First-principles data

[r²SCAN+rVV10] orthorhombic Rb2GaSb2 (Pnma), Mössbauer signal from 121Sb nuclei: mean isomer shift against InSb = -0.02 mm/s
[r2SCAN meta-GGA] monoclinic KSb3O5 (P21/c), Mössbauer signal from 121Sb nuclei: mean isomer shift against InSb = -2.64 mm/s